First-principles data

PBEsol on HSE06 bands with spin–orbit coupling run on AlCaSiH [P3m1], (0001) plane strained biaxially by -1% finished: orientation-averaged mobility of holes at room temperature = 346.7 cm² V⁻¹ s⁻¹, hole mobility at room temperature averaged over directions in the strained plane = 400.4 cm² V⁻¹ s⁻¹, hole mobility μh normal to the plane of strain at room temperature = 239.3 cm² V⁻¹ s⁻¹
PBEsol on HSE06 bands with spin–orbit coupling run on TiSiC₂ [R3m], (0001) plane strained biaxially by +0.75% finished: orientation-averaged mobility of holes at room temperature = 49.07 cm² V⁻¹ s⁻¹, hole mobility at room temperature averaged over directions in the strained plane = 33.17 cm² V⁻¹ s⁻¹, hole mobility μh normal to the plane of strain at room temperature = 80.86 cm² V⁻¹ s⁻¹